Compound  Symmetry  Method  Remark  Energy of mixing from In6NPSb4 and Ga6NPSb4 in the Pmm2 structure [meV/atom]
In3Ga3NPSb4  Pmm2  PBEsol  doubtful: the cell and its end members may not have kept one structure  29.73